PBEsol gives HgBiP (P3m1) a cell volume V of 74.37 Å³ and a number of atoms in the cell of 3.
r2SCAN+rVV10 predicts that Sr(OH)Cl·H2O (Cm) has a volume of the unit cell (14 atoms) of 200.2 Å³ and a volume per atom of 14.30 Å³.
PBEsol gives La2AsTe (Pmmn) a unit cell volume (Z = 2) of 244.6 Å³.
HSE06+D3(BJ) gives BiInS2Te (Pm, #6) a unit cell volume of 256.7 Å³ and a number of formula units Z of 2.